First-principles data

orthorhombic Ca2BiSb2 (Immm, orthorhombic), (100) biaxial strain, ε = -2.4%
functional: DFT (r2SCAN)
longest distance from Sb to its first shell of neighbours: 3.351 Å
strain normal to the (100) plane: 2.202 %